{"compound": "Mn2Au4Ag3", "space_group": "C2/m", "method": "HSE06", "remark": "another spin order may be lower", "magnetic moment [μB per formula unit]": 9.32}
{"compound": "TiCu4As2P2", "space_group": "P2/m", "method": "r2SCAN+rVV10", "net magnetic moment per f.u. [μB]": 0.00}